First-principles data

* Mg2CdZn3Te6 [P3m1]: GGA-PBEsol conventional cell volume (Z = 1) 367.8 Å³, volume per atom 30.65 Å³
* orthorhombic Ta2Nb3C2N3 [Amm2]: PET-MAD-S 1.6 (machine-learned potential) cell volume V (20 atoms) 222.6 Å³